{"formula": "LaMg9Ag3", "sg": "C2/m", "xc": "DFT (r2SCAN)", "C46 [GPa]": 1.0}